Calculations on a Eu dopant on a Zn site (Eu_Zn) in TaZnO3F (P-1) with HSE yield a (+2/+1) level relative to the valence band maximum of 0.07 eV, a (+2/+1) level's depth below the conduction band minimum of 5.91 eV, a (+1/0) level relative to the valence band maximum of 4.00 eV and a (+1/0) level's depth below the conduction band minimum of 1.98 eV. Calculations on an O vacancy defect (v_O) in grossite Al4CaO7 (crystallographic site 4e, x/a = 0, y/b = 0.47, z/c = 0.25) with r2SCAN with HSE06 band edges (remark: further charges may be stable) yield a (+2/0) level relative to the valence band maximum of 3.30 eV and a (+2/0) level's depth below the conduction band minimum of 2.53 eV.